Calculated properties

Within r2SCANh, gamma-Si3N4 is found to have a Debye temperature of 1350 K. In the lab, Si3N4 (phase not stated) shows a Debye temperature of 1150 K.

Within PBE0, pyrite-type PtSb2 in Pa-3 is found to have a Debye temperature of 321 K. As measured, PtSb2 (Pa-3) has a Debye temperature of 325 K (single crystal, 300 K, calorimetric, approximate, n-type, n = 2.26e18 cm-3 at 77 K, heat capacity).